Computed values

FeCo₃Si₄ (No. 146) by PBEsol (remark: other calculations of this phase find no net moment) → total spin moment per formula unit 0.87 μB
Ce₂Co₃Ge₅ (No. 72) by r2SCAN (remark: the magnetic order is undecided) → total spin moment per formula unit 0.01 μB
Sn₂NbSiS₆ (No. 4) by r2SCAN+rVV10 → total spin moment per formula unit 0.00 μB
Ag2CoF5 (C2/c) by r2SCAN → total spin moment per formula unit 0.00 μB
K₂MoCl₄Br₂ (No. 139) by PBEsol (remark: another spin order may be lower) → total spin moment per formula unit 2.00 μB
V6TcSi (Pm-3) by r2SCAN → total spin moment per formula unit 0.00 μB
Ac4BiTe3 (I4/mmm) by r2SCAN → total spin moment per formula unit 0.00 μB
TmMg₂ (No. 129) by r2SCAN (remark: 4f moments left out; the magnetic order is undecided) → total spin moment per formula unit 0.37 μB
CrO₂ (No. 87) by r2SCAN → total spin moment per formula unit 2.00 μB
Ca₅N₃ (No. 15) by r2SCAN+rVV10 (remark: the magnetic order is undecided) → total spin moment per formula unit 0.71 μB
Hg₇Cd₂₄SnSe₃₂ (No. 215) by r2SCAN+rVV10 → total spin moment per formula unit 0.00 μB
BiGa3O6 (Cmc21) by r2SCAN+rVV10 → total spin moment per formula unit 0.00 μB
MgLa₂FeO₆ (No. 148) by PBEsol (remark: another spin order may be lower) → total spin moment per formula unit 2.0 μB
GeSe₃ (No. 9) by r2SCAN+rVV10 → total spin moment per formula unit 0.00 μB
Bi₆ZrTe₅ (No. 164) by r2SCAN+rVV10 → total spin moment per formula unit 0.00 μB
La₃MoAs₅ (No. 62) by r2SCAN+rVV10 → total spin moment per formula unit 0.00 μB